formula, space group, functional, remark, net moment [μB/formula unit]
Be3Ti5Ta2N9, R3m, DFT (PBE), -, 0.00
AlKSCl2, Ima2, r2SCAN meta-GGA, -, 0.00
EuOH, R-3m, r2SCANh, another spin order may be lower, 6.0
SnMgBa6O2, Fm-3m, r2SCAN+rVV10, -, 2.04